First-principles data

Ti3TaNb2W3Al3 (space group Imm2), under biaxial strain of +1% in the (001) plane by r²SCAN → softest optical mode frequency at q = 0 (negative if unstable) 80.09 cm^-1